According to PET-OMat-S (machine-learned potential), B5P2Bi2Sb (#160) has a unit-cell volume (hexagonal axes, 30 atoms) of 499.4 Å³.
According to MACE-MPA-0 (machine-learned potential), Mn2LuC2 (#70) has a unit-cell volume (40 atoms) of 446.4 Å³.
According to MS-PBEl, reidite (zirconium silicate) (#88) has a unit-cell volume of 240.5 Å³, a number of formula units Z of 4 and a volume per atom of 10.02 Å³.
According to DFT-PBEsol, MgYSc (P4/nmm) has a unit-cell volume of 153.9 Å³ and a number of atoms in the cell of 6.
According to SevenNet-0 (machine-learned potential), MgBa2SbO6 (#225) has a unit-cell volume of 569.5 Å³, a number of formula units Z of 4 and a volume per atom of 14.24 Å³.
At the DFT-PBEsol level, Ti4ZnPbC2 (P-6m2) shows a unit-cell volume (8 atoms) of 114.4 Å³ and a volume per atom of 14.30 Å³.
At the DFT-PBEsol level, TaTi3Ru4Ni4Pt4 (Immm) shows a unit-cell volume (Z = 2) of 429.2 Å³.
At the DFT-r2SCAN level, BiHfSr2O6 (#14) shows a unit-cell volume of 291.6 Å³ and a number of formula units Z of 2.
According to r2SCAN+D4, Si2N2H3Cl13 (P1) has a unit-cell volume (Z = 1) of 485.6 Å³.
At the SCAN+rVV10 level, Mg5Zr (#10) shows a unit-cell volume of 131.6 Å³ and a number of atoms in the cell of 6.
According to DFT-r2SCAN, SnFe3Nb2 (#194) has a unit-cell volume of 182.5 Å³, a number of atoms in the cell of 12 and a volume per atom of 15.21 Å³.
According to optB86b-vdW, orthorhombic sodium perchlorate has a unit-cell volume (Z = 4) of 320.9 Å³.
According to DFT-r2SCAN, Zn7Co5Zr (#44) has a unit-cell volume of 347.1 Å³ and a number of formula units Z of 2.
At the DFT-PBEsol level, zinc-blende cadmium sulphide (#216) shows a unit-cell volume (Z = 4) of 197.8 Å³.
According to DFT-HSE06, PdYP (#194) has a unit-cell volume of 111.8 Å³ and a number of formula units Z of 2.
At the r2SCAN+rVV10 level, Al4Ba4Ge3Si (#194) shows a unit-cell volume (24 atoms) of 669.4 Å³.
According to r2SCAN+U, AlBe3CuO5 (#186) has a unit-cell volume (20 atoms) of 160.4 Å³ and a volume per atom of 8.020 Å³.
At the DFT-PBEsol level, In4PAsN2 (#111) shows a unit-cell volume of 164.6 Å³ and a number of formula units Z of 1.
According to DFT-PBEsol, ordered In0.5Al0.5Sb (#122) has a unit-cell volume (16 atoms) of 508.7 Å³.
At the DFT-PBE level, rhombohedral bismuth (#166) shows a unit-cell volume (hexagonal axes, 6 atoms) of 220.1 Å³.
According to PET-OMat-S (machine-learned potential), ZnLi2Ge (#216) has a unit-cell volume of 233.7 Å³, a number of atoms in the cell of 16 and a volume per atom of 14.61 Å³.
According to HISS, GaRhZr (#189) has a unit-cell volume (Z = 3) of 148.7 Å³.
According to r2SCANh, Sc18Mo2O36S (#147) has a unit-cell volume (57 atoms) of 625.9 Å³.
According to GFN1-xTB (tight binding), GeSi3 (C2/m) has a unit-cell volume of 360.4 Å³ and a number of formula units Z of 4.